Computed values

## Ni9SnSi2 (P4/mmm)
r2SCAN results
interband ε2 (0.5 eV): 27
interband ε2 (0.75 eV): 55
interband ε2 (1 eV): 83
interband ε2 (1.25 eV): 68
interband ε2 (1.5 eV): 49
interband ε2 (2 eV): 25

## tetragonal ZrVSi (P4/nmm, tetragonal)
r2SCAN results
interband ε2 (3 eV): 14
interband ε2 (5 eV): 8.9